First-principles data

With DFT-PBEsol, we obtain for Ni on the Co site in Ir7Co (space group Fm-3m) (1 out of 4) a substitutional energy of 0.02 eV.

With BEEF-vdW, we obtain for Si on the Ga site in Hf3Co3Ga (space group Cmcm) (1 out of 6) (remark: doubtful: it includes the strain energy of another functional's geometry) a substitutional energy of -0.51 eV.

Calculations on Au on the Cu site in Ni2CuAl3 (space group P4/mmm) (1 out of 4) with PET-OMat-S (machine-learned potential) yield a substitutional energy of -0.02 eV.

Calculations on Bi on the Sb site (site 3 of 3) in In6P2AsSb3 (space group Pm) (1 out of 6) with DFT-HSE06 (remark: doubtful: it includes the strain energy of another functional's geometry) yield a substitutional energy of 0.48 eV.

Calculations on Ge on the In site (site 1 of 2) in ScIn4GaN6 (space group P3) (1 out of 12) with DFT (LDA) (remark: doubtful: it includes the strain energy of another functional's geometry) yield a substitutional energy of -0.38 eV.

Calculations on Sb on the Ge site (6-fold site) in BaGe7P12 (space group R-3) (1 out of 14) with DFT-PBEsol yield a substitutional energy of 0.76 eV.

With DFT-HSE06, we obtain for Zn substituting for Pd in WPd12 (space group Im-3) (1 in 24) a substitutional energy of -1.37 eV.

With DFT-HSE06, we obtain for Cr on the Pt site in NbSnPtS6 (space group P3m1) (1 out of 4) (remark: doubtful: it includes the strain energy of another functional's geometry) a substitutional energy of -0.38 eV.

Calculations on Mo substituting for W in Nb6WRh (space group Pm-3) (1 in 4) with DFT-PBEsol yield a substitutional energy of -0.04 eV.

Calculations on As on the Cr site in rock salt CrN (1 out of 16) with DFT (LDA) (remark: not the ground state; doubtful: it includes the strain energy of another functional's geometry) yield a substitutional energy of 2.90 eV.

Calculations on F on the O site (site 1 of 3) in CdGa2O4 (space group Ama2) (1 out of 24) with SevenNet-l3i5 (machine-learned potential) yield a substitutional energy of -0.98 eV.

Calculations on W on the Zr site in ZrTi4Co (space group P4/mmm) (1 out of 4) with BEEF-vdW (remark: doubtful: it includes the strain energy of another functional's geometry) yield a substitutional energy of 0.64 eV.

With DFT-r2SCAN, we obtain for Au substituting for Nb in Li3NbO4 (space group I-43m) (1 in 4) a substitutional energy of 11.20 eV.

With SCAN, we obtain for Cd on the Li site in LiAlPb2O6 (space group R3) (1 out of 4) (remark: doubtful: it includes the strain energy of another functional's geometry) a substitutional energy of 1.76 eV.

With DFT (LDA), we obtain for Se on the Bi site (site 3 of 4) in BiBr (space group P-1) (1 out of 16) (remark: doubtful: it includes the strain energy of another functional's geometry) a substitutional energy of 0.08 eV.

Calculations on As on the Ge site (site 4 of 4) in Ge4C (space group P-1) (1 out of 24) with DFT (LDA) (remark: doubtful: it includes the strain energy of another functional's geometry) yield a substitutional energy of 0.30 eV.

Calculations on As on the Zn site in wolframite-type ZnWO4 (1 out of 4) with r2SCAN+D3(BJ)-ATM yield a substitutional energy of 3.31 eV.

With DFT-r2SCAN, we obtain for Cu substituting for Au in La2AuGa7 (space group P-4m2) (1 in 4) a substitutional energy of 0.56 eV.

Calculations on Pb substituting for Y in YB6 (space group Pm-3m) (1 in 8) with SevenNet-l3i5 (machine-learned potential) yield a substitutional energy of 4.20 eV.

With DFT (LDA), we obtain for Hf substituting for V in VRh3 (space group Pm-3m) (1 in 8) a substitutional energy of -1.44 eV.

Calculations on W substituting for V (site 2 of 2) in V4InC2Sb (space group P-6m2) (1 in 16) with DFT-PBEsol yield a substitutional energy of 0.86 eV.

With DFT-r2SCAN, we obtain for As on the Se site (next to 3 Ta) in HfTaS2Se2 (space group Cm) (1 out of 12) (remark: doubtful: it includes the strain energy of another functional's geometry) a substitutional energy of 1.14 eV.

Calculations on Zn substituting for Mg in BaSrMgIn (space group F-43m) (1 in 8) with r2SCAN+SOC (remark: doubtful: it includes the strain energy of another functional's geometry) yield a substitutional energy of -0.20 eV.

Calculations on Ni on the Pt site (site 3 of 5) in CoPt5 (space group Amm2) (1 out of 30) with MACE-MPA-0 (machine-learned potential) yield a substitutional energy of -0.27 eV.